First-principles data

Calculations on CrTeSe4 (P2/m) with r²SCAN+rVV10 yield a partial DOS of Cr 3d states at EF per eV and Cr atom of 0.20, a partial DOS of Te 5s states at EF per eV and Te atom of 0.12, a partial DOS of Te 5p states at EF per eV and Te atom of 0.029 and a partial DOS of Se 4p states at EF per eV and Se atom of 0.30. Calculations on LaMgCuGa (F-43m) with r2SCAN yield a partial DOS of La 5d states at EF per eV and La atom of 0.64, a partial DOS of La 4f states at EF per eV and La atom of 0.10, a partial DOS of Cu 3d states at EF per eV and Cu atom of 0.082, a partial DOS of Ga 4s states at EF per eV and Ga atom of 0.023 and a partial DOS of Ga 4p states at EF per eV and Ga atom of 0.50. Calculations on Co4AlGe (Pmc21) with r2SCAN yield a partial DOS of Co 3d states at EF per eV and Co atom of 0.69, a partial DOS of Al 3p states at EF per eV and Al atom of 0.17, a partial DOS of Ge 4s states at EF per eV and Ge atom of 0.027 and a partial DOS of Ge 4p states at EF per eV and Ge atom of 0.18. Calculations on Li2Mg6Pd (P-3m1) with r2SCAN yield a partial DOS of Pd 4d states at EF per eV and Pd atom of 0.10. With r2SCAN, we obtain for L12 TiCo3 a partial DOS of Ti 3d states at EF per eV and Ti atom of 0.23 and a partial DOS of Co 3d states at EF per eV and Co atom of 0.99. Calculations on SrLa2Cu2 (P4/mbm) with r2SCAN yield a partial DOS of Sr 4d states at EF per eV and Sr atom of 0.87, a partial DOS of La 5d states at EF per eV and La atom of 1.40, a partial DOS of La 4f states at EF per eV and La atom of 0.14 and a partial DOS of Cu 3d states at EF per eV and Cu atom of 0.065. With r2SCAN, we obtain for La3Cu2Ge3 (Cmcm) a partial DOS of La 5d states at EF per eV and La atom of 1.42, a partial DOS of La 4f states at EF per eV and La atom of 0.089, a partial DOS of Cu 3d states at EF per eV and Cu atom of 0.11, a partial DOS of Ge 4s states at EF per eV and Ge atom of 0.019 and a partial DOS of Ge 4p states at EF per eV and Ge atom of 0.24. With r2SCAN, we obtain for V2Rh5Pt5 (C2/m) a partial DOS of V 3d states at EF per eV and V atom of 0.94, a partial DOS of Rh 4d states at EF per eV and Rh atom of 1.03 and a partial DOS of Pt 5d states at EF per eV and Pt atom of 0.56. Calculations on Ca2Ir2Cu (Immm) with r2SCAN yield a partial DOS of Ca 3d states at EF per eV and Ca atom of 0.15, a partial DOS of Ir 5d states at EF per eV and Ir atom of 0.44 and a partial DOS of Cu 3d states at EF per eV and Cu atom of 0.063. With r²SCAN+U, we obtain for BaV2SbO8 (P-3) a partial DOS of Ba 5d states at EF per eV and Ba atom of 0.012, a partial DOS of V 3d states at EF per eV and V atom of 0.55, a partial DOS of Sb 5s states at EF per eV and Sb atom of 0.50, a partial DOS of Sb 5p states at EF per eV and Sb atom of 0.006 and a partial DOS of O 2p states at EF per eV and O atom of 0.066. With r2SCAN, we obtain for Ba2AgIn3Sn4 (P-4m2) a partial DOS of Ba 5d states at EF per eV and Ba atom of 0.22, a partial DOS of Ag 4d states at EF per eV and Ag atom of 0.037, a partial DOS of In 5s states at EF per eV and In atom of 0.097, a partial DOS of In 5p states at EF per eV and In atom of 0.19, a partial DOS of Sn 5s states at EF per eV and Sn atom of 0.065 and a partial DOS of Sn 5p states at EF per eV and Sn atom of 0.34. With r2SCAN, we obtain for GdZnIn (P63/mmc) a partial DOS of Gd 5d states at EF per eV and Gd atom of 0.75, a partial DOS of Gd 4f states at EF per eV and Gd atom of 0.035, a partial DOS of Zn 3d states at EF per eV and Zn atom of 0.011, a partial DOS of In 5s states at EF per eV and In atom of 0.008 and a partial DOS of In 5p states at EF per eV and In atom of 0.34.